When MnP₃O₉ in Cc is calculated with the RPA on the spins' coupling (on r2SCAN+U's orbitals) (remark: too small to rank the orders), the E_AFM − E_FM (RPA) is -1 meV per magnetic atom.